First-principles data

compound & symmetry & system & method & remark & result \\
\hline
LaRhGe$_{3}$ & I4mm & - & r2SCAN & - & atomic volume 19.9 Å³/atom \\
CaPd2Ge2 & I4/mmm & - & PBEsol & - & N(E) within ~0.2 eV of E$_{F}$ 0.522 states/eV per atom; shear modulus (VRH average) 29.73 GPa; Young's modulus (Voigt–Reuss–Hill average) 81.07 GPa; elastic stiffness coefficient c$_{11}$ 141.2 GPa; elastic stiffness coefficient c$_{12}$ 55.96 GPa; elastic stiffness coefficient c$_{13}$ 89.52 GPa \\
LaAl$_{3}$Ge$_{3}$ & P6$_{3}$/mmc & - & r2SCAN & - & calculated E$_{g}$ 0.00 eV \\
ordered Sc$_{0.5}$Al$_{0.5}$N & R$\bar{3}$m & C at the N position (CN), on 1 of 14 sublattice sites & r2SCAN & doubtful: the moment doesn't fit the electron count, so bands are partly filled on this k-mesh & total spin moment per cell 0.651 Bohr magnetons; highest spin moment of any atom 0.189 Bohr magnetons \\